First-principles data

r2SCAN+rVV10 gives a Cl_{Te} center (site 4 of 4) in rhombohedral Ge₄Sb₂Te₇ (1 of 28 replaced) an a-axis length of 4.233 Å, a lattice constant c of 72.40 Å, a mean distance between the dopant and its 6 nearest neighbours of 3.050 Å and a volume change per atom of -0.130 %. r2SCAN+D3(BJ) predicts that trigonal CrI₃ (space group P3̄1m, trigonal) has an a-axis length of 6.887 Å and a lattice constant c of 6.786 Å. r2SCAN0 predicts that antifluorite K2O (space group Fm-3m) has an a-axis length of 6.330 Å. Measurements on it find a = 6.449 Å (antifluorite). DFT (r2SCAN) gives triclinic SrPtAu₁₁ (space group P1̄, triclinic) an a-axis length of 5.661 Å, a b of 7.150 Å and a lattice constant c of 7.203 Å. HSEsol predicts that orthorhombic FeTe₂ has an a-axis length of 5.166 Å, a b of 6.178 Å and a lattice constant c of 3.838 Å. Experiment gives it a = 5.26 Å (ε, oP6, on the paper's own axes). DFT (r2SCAN) predicts that Mo3RuIrPt (space group Amm2) (-1.2% uniaxial strain along [001]) has an a-axis length of 8.964 Å, a b of 2.775 Å, a lattice constant c of 14.28 Å, a ρ of 14.51 g cm⁻³, a mean nearest-neighbour (NN) spacing of 2.717 Å and a shortest Pt–X distance (X in the first shell) of 2.751 Å. DFT (r2SCAN) predicts that Ni5LiP (space group P4/mmm) (+1.5% uniaxial strain along [110]) has an a-axis length of 3.563 Å, a lattice constant c of 6.134 Å, a ρ of 7.067 g cm⁻³, a mean nearest-neighbour (NN) spacing of 2.293 Å, a shortest Ni–X distance (X in the first shell) of 2.210 Å and a longest Ni–X distance (X = first-shell neighbor) of 2.538 Å. DFT (r2SCAN) predicts that a Hg_{Zn} center (site 2 of 3) in orthorhombic Sr₂Zn₄In₃Ge (space group C222, orthorhombic) (1 of 12 replaced) has an a-axis length of 6.367 Å, a b of 6.452 Å, a lattice constant c of 11.40 Å, a mean distance between the dopant and its 4 nearest neighbours of 2.836 Å and a volume change per atom of 1.229 %. DFT (r2SCAN) gives orthorhombic Ta₅Sb (space group Cmmm, orthorhombic) (under 0.5 GPa) an a-axis length of 4.588 Å, a b of 13.61 Å, a lattice constant c of 3.537 Å, a ρ of 15.43 g cm⁻³, a mean nearest-neighbour (NN) spacing of 2.856 Å and a ⟨d⟩ from the Ta site to its 12 NNs of 3.000 Å. DFT (r2SCAN) predicts that tetragonal NbRuCu (space group I4mm, tetragonal) has an a-axis length of 3.247 Å, a lattice constant c of 8.282 Å, a ρ of 9.793 g cm⁻³ and a mean nearest-neighbour (NN) spacing of 2.667 Å. DFT (r2SCAN) predicts that hexagonal BaCdSn (space group P6₃/mmc, hexagonal) has an a-axis length of 4.950 Å, a lattice constant c of 9.739 Å, a ρ of 5.921 g cm⁻³ and a mean nearest-neighbour (NN) spacing of 3.157 Å. DFT (r2SCAN) gives a Sn_{Zr} center in tetragonal ZrTa₂NbN₄ (space group P4mm, tetragonal) (1 of 4 replaced) an a-axis length of 3.089 Å, a lattice constant c of 9.313 Å, a mean distance between the dopant and its 6 nearest neighbours of 2.323 Å and a volume change per atom of 1.112 %. r2SCAN+rVV10 predicts that GeSbS (space group C2/m) has an a-axis length of 14.65 Å, a b of 3.292 Å, a lattice constant c of 7.082 Å, a ρ of 4.830 g cm⁻³, a mean nearest-neighbour (NN) spacing of 2.382 Å and a β angle of the conventional unit cell of 114.3 °. DFT (PBEsol) predicts that Pt4Au (space group C2/m) has an a-axis length of 4.806 Å, a b of 2.780 Å, a lattice constant c of 11.63 Å, a ρ of 21.08 g cm⁻³, a mean nearest-neighbour (NN) spacing of 2.773 Å and an average nearest-neighbor distance around Au (CN = 12) of 2.816 Å. r2SCAN+rVV10 predicts that PbI2 (space group Cmc21) has an a-axis length of 4.562 Å, a b of 7.895 Å, a lattice constant c of 14.13 Å, a ρ of 6.016 g cm⁻³, a mean nearest-neighbour (NN) spacing of 3.235 Å and an average nearest-neighbor distance around I (CN = 3) of 3.236 Å. When PbI2 (hexagonal, layered, P-3m1) is measured, the density is 6.2 g/cm³. DFT (r2SCAN) gives rhombohedral Li₂AgBiCl₆ (space group R3, rhombohedral) an a-axis length of 6.673 Å and a lattice constant c of 18.06 Å.